With r²SCAN, we obtain for Tl$_{3}$Sb (I4/mmm) a mass density of 10.00 g/cc and a Fermi-level density of states of 0.408 per eV per atom.
With G₀W₀@HSE06, we obtain for NaSnN (P6$_{3}$mc) (start: HSE06) a lowest direct HSE06+G0W0 bandgap of 2.42 eV and a minimum direct gap minus fundamental gap (G0W0 on HSE06) of 0.25 eV.